Simulation summary

DFT (r2SCAN) gives Cu4MnTe4 (space group I-42m) a largest local moment of 4.03 Bohr magnetons, a Js of 0.20 T, a magnitude of the spin polarization at the Fermi level of 30 % and an energy by which FM order is favored over the best competing order of 32 meV per magnetic atom.

DFT (r2SCAN) gives AsCSc3 (space group Cmcm) a logarithmic volume derivative of the magnetic moment of 0.33 and a bulk modulus B of 106 GPa.